{"compound": "Li6NiCo(CO3)2(PO4)2", "space_group": "Pm", "method": "r²SCAN+U", "calculated band gap [eV]": 3.8}
{"compound": "Ca3AlP3", "space_group": "Pnma, No. 62", "system": "P antisite on the Al site", "method": "HSE06", "remark": "further charges may be stable", "transition level above valence band (+2/+1) [eV]": 0.59, "transition level below conduction band (+2/+1) [eV]": 0.97, "transition level above valence band (+1/0) [eV]": 0.70, "transition level below conduction band (+1/0) [eV]": 0.86, "transition level above valence band (0/-2) [eV]": 1.43, "transition level below conduction band (0/-2) [eV]": 0.13}